## Pr₃Tl in Pm3̄m
DFT-r2SCAN results
unit-cell volume (Z = 1): 127.1 Å³
volume per atom: 31.78 Å³

## B₄InP₄Sb in I4̄
MS0 results
unit-cell volume: 299.3 Å³
number of formula units Z: 2

## cubic perovskite O₃SrZr
MACE-MPA-0 (machine-learned potential) results
unit-cell volume: 73.90 Å³
number of formula units Z: 1
volume per atom: 14.78 Å³

## AsMgSe₃ in R3̄
PBEsol+D3 results
unit-cell volume (hexagonal axes, Z = 6): 715.9 Å³
volume per atom: 23.86 Å³

## Hf₂KO₆Sc in Pmm2
MACE-MPA-0 (machine-learned potential) results
unit-cell volume (Z = 1): 144.6 Å³

## Ag₂O₄SnZn in Pc
DFT-r2SCAN results
unit-cell volume (16 atoms): 240.6 Å³

## CdSe₂Zn in P3m1
DFT-PBE results
unit-cell volume: 107.6 Å³
number of formula units Z: 1

## TiS in P-6m2
r2SCAN+rVV10 results
unit-cell volume: 29.51 Å³
number of atoms in the cell: 2

## CdPb5Se6 in C2/m
GFN1-xTB (tight binding) results
unit-cell volume (Z = 2): 627.1 Å³

## Ta2MoFe in Fm-3m
DFT-r2SCAN results
unit-cell volume: 247.0 Å³
number of formula units Z: 4
volume per atom: 15.44 Å³

## SnO in Pmn21
rev-vdW-DF2 results
unit-cell volume: 76.15 Å³
number of atoms in the cell: 4
volume per atom: 19.04 Å³

## NiPd₂Sn in P4/mmm
SevenNet-l3i5 (machine-learned potential) results
unit-cell volume: 62.20 Å³
number of atoms in the cell: 4

## MgP₂Si in Pna2₁
DFT-r2SCAN results
unit-cell volume: 334.7 Å³
number of atoms in the cell: 16

## Al₁₁O₂₄V₄ in R3
DFT-HSE06 results
unit-cell volume (hexagonal axes, Z = 3): 1055 Å³

## Cu₂Ga₂Sm in I4/mmm
DFT-r2SCAN results
unit-cell volume (10 atoms): 173.2 Å³

## AlCdGaS₄ in I4̄
DFT-HSE06 results
unit-cell volume: 321.7 Å³
number of formula units Z: 2

## F₄K₂Pd in I4/mmm
PET-OMat-S (machine-learned potential) results
unit-cell volume: 248.8 Å³
number of formula units Z: 2
volume per atom: 17.77 Å³

## Al₂Br₂SSe in P1̄
DFT (LDA) results
remark: doubtful: it relaxed to a cell whose proportions differ from the given one's by over 8%
unit-cell volume: 303.7 Å³
number of formula units Z: 2
volume per atom: 25.31 Å³

## BiNiSe in P2₁3
r2SCAN+rVV10 results
unit-cell volume: 237.6 Å³
number of atoms in the cell: 12

## AlCu₂SiZn₄ in P6̄m2
DFT-r2SCAN results
unit-cell volume: 114.2 Å³
number of formula units Z: 1

## AlInLa₂O₆ in P2₁/c
DFT-r2SCAN results
unit-cell volume: 250.0 Å³
number of formula units Z: 2
volume per atom: 12.50 Å³

## HfN₃NbZr in P3m1
PET-OMat-S (machine-learned potential) results
unit-cell volume: 69.66 Å³
number of formula units Z: 1

## zinc-blende SV
SevenNet-0 (machine-learned potential) results
unit-cell volume: 149.1 Å³
number of formula units Z: 4

## Cl₂Ge in P2₁2₁2₁
rVV10 results
unit-cell volume: 324.1 Å³
number of atoms in the cell: 12

## Ge₃Si₅ in P4̄3m
SevenNet-0 (machine-learned potential) results
unit-cell volume: 172.1 Å³
number of formula units Z: 1

## FeGa₅Y₃ in P6̄2m
DFT-r2SCAN results
remark: doubtful
unit-cell volume: 175.1 Å³
number of atoms in the cell: 9
volume per atom: 19.46 Å³

## CoSiTi in P6̄2m
DFT-PBE results
unit-cell volume (9 atoms): 116.6 Å³

## FHLa₂Te₂ in P6̄m2
DFT (LDA) results
unit-cell volume: 132.6 Å³
number of atoms in the cell: 6
volume per atom: 22.10 Å³

## SSe₂SnTeTi in P1
DFT (LDA) results
unit-cell volume (6 atoms): 165.6 Å³

## Rb4NaCr3F12 in I41md
r2SCAN+U results
unit-cell volume (80 atoms): 1202 Å³

## L12 Pd3Sn in Pm-3m
DFT-r2SCAN results
unit-cell volume (Z = 1): 64.08 Å³

## CaCu2Zn2 in I4/mmm
r2SCAN+SOC results
unit-cell volume (Z = 2): 172.8 Å³
volume per atom: 17.28 Å³